Computed values

DFT-PBEsol gives Bi2CuY [P4/nmm, #129] a bulk modulus B of 71 GPa. DFT-r2SCAN gives Al10Fe2Mg [Cmcm, #63] a bulk modulus B of 95 GPa. DFT-r2SCAN gives cubic SrVO3 [Pm-3m] a bulk modulus B of 198 GPa. DFT-r2SCAN predicts that Ga2MgS4 [I-42m, #121] has a bulk modulus B of 47 GPa. DFT-PBEsol predicts that Zn2PtY3 [P-3m1, #164] has a bulk modulus B of 85 GPa. DFT-r2SCAN predicts that PtPd2Ca2 [Immm, #71] has a bulk modulus B of 88 GPa. r2SCAN+U gives CoLaCaO4 [I4mm, #107] a bulk modulus B of 171 GPa. DFT-r2SCAN gives La2IrPt3Al4 [P-4m2] a bulk modulus B of 130 GPa. DFT-r2SCAN predicts that TaHf2C2 [C2/c, #15] has a bulk modulus B of 205 GPa. DFT-PBEsol predicts that SrHOBr [C2/m, #12] has a bulk modulus B of 28 GPa. DFT-r2SCAN gives Ga4CoGd2Ge2 [I4/mmm, #139] a bulk modulus B of 91 GPa. DFT-r2SCAN predicts that NaAl(SeO4)2 [C2/m] has a bulk modulus B of 47 GPa. r2SCAN+D4 gives GeAsSe [Pnna, #52] a bulk modulus B of 26 GPa. DFT-r2SCAN gives AuCuF6 [R-3, #148] a bulk modulus B of 26 GPa. DFT-r2SCAN gives CaPtAl2 [Cmcm] a bulk modulus B of 68 GPa. r2SCAN+rVV10 gives Ba5BiSbO2 [P4/mmm] a bulk modulus B of 41 GPa.